Simulation summary

Q: What does PBEsol give for RbHS (space group I4/m) (remark: doubtful: two programs disagree under PBEsol)?
A: The birefringence (extraordinary less ordinary index) is -0.100.

Q: What does r²SCAN give for SnGe₂O₆ (space group P-31m, #162) (remark: doubtful: two programs disagree under PBEsol)?
A: The birefringence (extraordinary less ordinary index) is -0.054.

Task: estimate the LDA result for Au₃NbTe₄ (space group P-43m, #215).
Answer: birefringence (extraordinary less ordinary index) 0.000